When SrCa3O4 [Pm-3m] is calculated with PET-OMAD-S (machine-learned potential), the vt (polycrystal) is 4.272 km/s and the Debye temperature ΘD from the average sound velocity is 578.1 K. When MnCl₂ [P4₂/mnm] is calculated with r²SCAN+U, the maximum altermagnetic splitting ΔE_max is 0.58 eV, the average altermagnetic spin splitting is 0.114 eV and the energy of the lowest non-altermagnetic order relative to the lowest altermagnetic order is 13.6 meV per magnetic atom. When AcNbO4 [I41/a] is calculated with r²SCAN+rVV10, the enthalpy of formation is -3.46 eV atom⁻¹. We ran HSE06 trap levels in a multiphonon trap-assisted tunnelling and Tsu-Esaki device model on threefold-coordinated F in 2 nm HfO₂ on 1.07 nm SiO₂ with a +0.4 V dipole and found that its base-10 logarithm of the gate leakage current density in A·cm⁻² is -2.70.